DFT results

r2SCAN run on YSc₂Ni₄Ge₄ [Immm, #71] finished: field gradient Vzz (Ni) = -2.52 ×10²¹ V/m², field gradient's asymmetry (Ni) = 0.82, quadrupole coupling size (Ni) = 9.85 MHz, highest NQR line (Ni) = 5.45 MHz
r²SCAN+rVV10 shifted to the HSE06 gap run on SrErInCl₆ [P3̄1c, #163] finished: refractive index at long wavelengths = 1.78, electronic permittivity = 3.15, refractive index at 589 nm = 1.82, birefringence at long wavelengths = 0.021, birefringence at 589 nm = 0.021, Abbe number = 25
r²SCAN+rVV10 with HSE06 band edges run on Ta₂Sb₂S₇ [Imm2, #44], Br on the S site (Br_S), 4d site at (0, 0.39, 0.58) (remark: further charges may be stable) finished: transition level above valence band (+1/0) = 0.64 eV, transition level below conduction band (+1/0) = 0.01 eV
r2SCAN run on MgCu₆Ge₂ [P4/mmm, #123] finished: interband ε2 (3 eV) = 14, interband ε2 (5 eV) = 6.6
r²SCAN+rVV10 run on Rb3SbS3 [P213] finished: distance to the next valence band = 0.00 eV
r2SCAN run on Cu3InTiSe4 [P21/m] finished: volume = 23.0 Å³/atom
r²SCAN+U run on Mn3TiO6 [P31m] (remark: the magnetic order is undecided) finished: net moment = 0.17 μB/atom
r2SCAN run on HfCu₆Al₆ [Immm, #71] finished: plasma frequency = 5.10 eV, rms Fermi velocity = 6.83 ×10⁵ m/s, resistivity times mean free path = 13.8 ×10⁻¹⁶ Ω m², lowest plasma frequency = 4.68 eV, highest plasma frequency = 5.70 eV, resistivity times mean free path along best axis = 11.1 ×10⁻¹⁶ Ω m²
r²SCAN+U and HSE06 run on Ni2FeTaO6 [R3] (remark: signs depend on the cell's orientation) finished: piezoelectric stress coefficient (e11) = 0.04 C/m², piezoelectric stress coefficient (e14) = 0.28 C/m², piezoelectric stress coefficient (e15) = 1.45 C/m², piezoelectric stress coefficient (e22) = 0.58 C/m², piezoelectric stress coefficient (e31) = 0.41 C/m², piezoelectric stress coefficient (e33) = 0.74 C/m²
r²SCAN with HSE06 band edges run on BaSn(PO4)2 [C2/m], N on O's site, site 8j at 0.02 0.26 0.31 finished: unpaired electrons (charge +2) = 1, unpaired electrons (charge +1) = 0.00, unpaired electrons (charge 0) = 1, unpaired electrons (charge -1) = 0.00
r²SCAN+U run on SrMo₂(PO₄)₃ [P1̄, #2] finished: elastic constant (C45) = -0.2 GPa, elastic constant (C46) = 3.4 GPa, elastic constant (C56) = 8.4 GPa
r²SCAN+rVV10 with HSE06 band edges run on Sb₂F₇ [P2₁/m, #11], Cl on the F site (Cl_F), Wyckoff position 4f (0.09, 0.01, 0.78), growth conditions most favorable for the defect (remark: further charges may be stable) finished: formation energy with Fermi level at valence band top (charge +2) = -2.13 eV, formation energy with Fermi level at valence band top (charge 0) = 0.93 eV
HSE06+D3 run on InSbS₃ [C2/m, #12], nanosheet, layer count 1 finished: surface electron affinity = 4.31 eV
r²SCAN, at 300 K with vibrations run on ScTiCoZn [F-43m] finished: volume at 300 K with vibrations by r2SCAN = 15.91 Å³ per atom
r2SCAN run on Na3BS3 [C2/c] (remark: without LO-TO splitting) finished: top optical phonon = 798 cm-1
GLLB-SC run on Zn₃AsCl₂I [Pm, #6] finished: mean electron mass = 0.23 m_e
r2SCAN run on TaNi₆Ga [P6̄m2, #187] finished: field gradient Vzz (Ta) = -5.22 ×10²¹ V/m², field gradient's asymmetry (Ta) = 0.00, quadrupole coupling size (Ta) = 400 MHz, highest NQR line (Ta) = 85.7 MHz, field gradient Vzz (Ga) = -0.86 ×10²¹ V/m², field gradient's asymmetry (Ga) = 0.00
PET-OMAD-S (machine-learned potential) run on Zr₂As [I4/mmm, #139], +2% uniaxial deformation along [001] finished: energy relative to the unstrained cell = 4.726 meV/atom, uniaxial stress, positive in tension = 3.938 GPa
PET-OMat-S (machine-learned potential) run on Ag2ZnSiTe4 [I-4] finished: elastic constant C44 = 21.88 GPa, Poisson's ratio (Hill average) = 0.330, longitudinal speed of sound in a polycrystal = 3.356 km/s, transverse speed of sound in a polycrystal = 1.691 km/s, elastic Debye temperature = 180.2 K
PBEsol run on FeCoRh₄Ga₂ [P4/mmm, #123] finished: plasma energy (carriers by spin, majority) = 3.9 eV, states at Fermi level (carriers by spin, majority) = 0.084 per eV per atom, electron phonon coupling lambda (carriers by spin, majority) = 0.09, transport electron phonon coupling (carriers by spin, majority) = 0.089, electron phonon coupling lambda (carriers by spin, minority) = 0.31, transport electron phonon coupling (carriers by spin, minority) = 0.33
HSE06 run on Ba₂AlAmO₅ [P2₁, #4] finished: calculated band gap = 2.72 eV
r2SCAN run on SrPd₂P₄ [I4/mmm, #139] finished: density of states within about 0.2 eV of the Fermi level = 0.153 states/eV per atom
r²SCAN+rVV10 run on K₂TiPoS₂ [Cmcm, #63] finished: electron density of states mass = 2.8 m_e, effective density of conduction states at 300 K = 1.2e+20 per cm³, distance to the next conduction band = 0.45 eV, hole mass = 0.67 m_e, hole density of states mass = 1.0 m_e, effective density of valence states at 300 K = 2.6e+19 per cm³
HSE06 run on K₂MnP₂O₇ [P2₁/c, #14] finished: calculated least direct gap = 5.78 eV